Q: What does rev-vdW-DF2 give for CdCl2-type cobalt dichloride?
A: The unit cell volume (hexagonal axes) is 179.4 Å³ and the number of formula units Z is 3.

Task: estimate the r²SCAN result for intermetallic Ta7W5 (space group Cmmm, No. 65).
Answer: unit cell volume 407.8 Å³, number of formula units Z 2 and volume per atom 16.99 Å³

Task: estimate the optB88-vdW result for AsIn4N2P (space group I-4, No. 82).
Answer: unit cell volume 338.1 Å³ and number of atoms in the cell 16

Task: estimate the r²SCAN result for HS2V (space group Pm, No. 6).
Answer: unit cell volume (8 atoms) 128.2 Å³ and volume per atom 16.03 Å³